Simulation summary

* monoclinic La$_2$LiS$_6$U in #14: DFT (r2SCAN) shortest Li–S distance 2.57 Å, shortest U–S distance 2.59 Å, shortest La–S distance 2.89 Å
* rhombohedral Co$_6$Nb$_5$Ta$_2$ in #166: DFT (r2SCAN) minimum Co–Co interatomic distance 2.42 Å, shortest Nb–Co distance 2.53 Å, minimum Nb–Nb interatomic distance 2.57 Å, shortest Ta–Co distance 2.69 Å
* TlRhPaS3 in Cmcm: DFT (r2SCAN) shortest Rh–S distance 2.33 Å, shortest Pa–S distance 2.71 Å, shortest Tl–S distance 3.24 Å
* orthorhombic ordered LaTe$_{0.2}$S$_{0.8}$ in #71: r2SCAN+rVV10 shortest La–S distance 2.89 Å, shortest La–Te distance 3.01 Å
* tetragonal CaCu$_8$Sb$_4$ in #87: DFT (r2SCAN) minimum Cu–Cu interatomic distance 2.54 Å, shortest Cu–Sb distance 2.64 Å, shortest Ca–Sb distance 3.34 Å
* Ir2InGa2 in P4/mbm: DFT (r2SCAN) shortest Ir–Ga distance 2.59 Å, shortest Ir–In distance 2.79 Å
* HfNi2Si2 in I4/mmm: DFT (r2SCAN) shortest Ni–Si distance 2.24 Å, shortest Hf–Si distance 2.88 Å
* cubic MoNb$_3$ in #225: DFT (r2SCAN) shortest Nb–Mo distance 2.82 Å, minimum Nb–Nb interatomic distance 2.82 Å